Computed values

crystal; symmetry; system; theory; result
AcCu3F12Tl2; R-3m, rhombohedral; -; r²SCAN; local magnetic moment on Cu 0.94 μB
BaMn2P2; I4/mmm, tetragonal; temperature: 300 K; r²SCAN; "phonon thermal conductivity 5.7 W/mK; phonon thermal conductivity of the isotopically pure crystal 5.7 W/mK; lattice thermal conductivity of a polycrystal with 100 nm grains 3.9 W/mK; phonon thermal diffusivity 3.2 mm²/s; volumetric specific heat at constant volume 1.80 MJ/(m³ K); Cv-weighted anharmonic phonon linewidth as % of frequency 0.98"
LaS3; Cmcm, orthorhombic; -; rev-vdW-DF2; cell volume per atom 22 Å³ per atom
Fe5Ga; C2/m, monoclinic; -; PBEsol+DMFT at 600 K with a fixed double counting; "proportion of states on the magnetic ions at the poorer edge of the DMFT band gap, defined as 0 if the gap is absent or set by a broad band 0.00 %; DMFT average long-lived local moment per Fe atom 1.81 μB"
GaN/Al0.5625Ga0.4375N on ZnO(0001); -; -; HSE06 + SOC; "barrier height for electrons going from GaN to Al0.5625Ga0.4375N 0.643 eV; theoretical band gap Eg of GaN 3.04 eV; theoretical band gap Eg of Al0.5625Ga0.4375N 3.95 eV"
Ca5Pt3; I4/mcm, tetragonal; -; r²SCAN; "Im ε_inter at ħω = 0.5 eV 56; Im ε_inter at ħω = 0.75 eV 28; Im ε_inter at ħω = 1 eV 30; Im ε_inter at ħω = 1.25 eV 22; Im ε_inter at ħω = 1.5 eV 16; Im ε_inter at ħω = 2 eV 13"
Nb4Ta5Zr; P4/mmm, tetragonal; -; r²SCAN; "Im ε_inter at ħω = 0.5 eV 119; Im ε_inter at ħω = 0.75 eV 46; Im ε_inter at ħω = 1 eV 22; Im ε_inter at ħω = 1.25 eV 15; Im ε_inter at ħω = 1.5 eV 12; Im ε_inter at ħω = 2 eV 10"
Ga4Mn2O9; C2/c, monoclinic; -; r2SCAN+U; "maximum spin moment within an atomic sphere 3.35 μB; E(best non-AM order) − E(best AM order) -1.8 meV per magnetic atom"